Calculated properties

## LiGeP in P3m1
SCAN results
unit cell volume: 57.36 Å³
number of formula units Z: 1
volume per atom: 19.12 Å³

## ordered Cs0.5Rb0.5Sc2Hf2N5 in P2/m
r²SCAN results
unit cell volume (20 atoms): 268.8 Å³

## Ca2CdO3 in Immm
PBEsol results
unit cell volume: 160.4 Å³
number of atoms in the cell: 12

## AuCNS in C2/c
HSE06 results
unit cell volume (Z = 8): 747.8 Å³

## Ag2P in Fm-3m
r²SCAN+SOC results
unit cell volume: 222.0 Å³
number of atoms in the cell: 12

## GeSi3 in P-4m2
GFN1-xTB (tight binding) results
unit cell volume: 90.22 Å³
number of formula units Z: 1

## Li3Ag3Sn2 in R3m
PBE results
unit cell volume (hexagonal axes): 438.3 Å³
number of formula units Z: 3

## chalcopyrite AgInSe2 in I-42d
LDA results
unit cell volume: 421.6 Å³
number of atoms in the cell: 16
volume per atom: 26.35 Å³

## NbS2 in P4_2/mnm
PBEsol results
unit cell volume: 118.3 Å³
number of atoms in the cell: 6

## Ta2MoSeS5 in Cm
optB86b-vdW results
unit cell volume: 344.9 Å³
number of formula units Z: 2
volume per atom: 19.16 Å³

## 1T-SnSe2
PBE+D3(BJ) results
unit cell volume: 76.46 Å³
number of formula units Z: 1

## Fe2MnSi in Fm-3m
MS2 results
unit cell volume (Z = 4): 171.0 Å³

## ordered Cs2N3Br0.5Cl0.5 in Cmmm
HSE06 results
unit cell volume: 670.5 Å³
number of atoms in the cell: 24

## ScTaN2O in Fmm2
PBEsol results
unit cell volume (Z = 8): 496.2 Å³

## CaCN2 in R-3m
PET-OMAD-S (machine-learned potential) results
unit cell volume (hexagonal axes, 12 atoms): 171.2 Å³

## TiNbCu3Al3 in P4mm
PBEsol results
unit cell volume (Z = 1): 114.9 Å³
volume per atom: 14.36 Å³

## NiFe in Cccm
EAM (force field) results
unit cell volume: 170.1 Å³
number of atoms in the cell: 16

## Ba2NaAuO4 in P4/mmm
SevenNet-l3i5 (machine-learned potential) results
unit cell volume: 141.1 Å³
number of formula units Z: 1

## TiW2 in Cmmm
revPBE results
unit cell volume (12 atoms): 195.5 Å³
volume per atom: 16.29 Å³

## RbHP2O6 in C2/c
r²SCAN results
unit cell volume (Z = 4): 586.0 Å³

## CsLiCd3O4 in Cm
r²SCAN results
unit cell volume (Z = 2): 287.6 Å³

## Cs2NiFeO4 in C2
r²SCAN+U results
unit cell volume: 579.2 Å³
number of formula units Z: 4

## Y3Lu3Ta2O14 in C2
PBEsol results
unit cell volume (44 atoms): 567.3 Å³

## MnRu16Si15 in Fm-3m
r²SCAN results
unit cell volume (Z = 4): 1588 Å³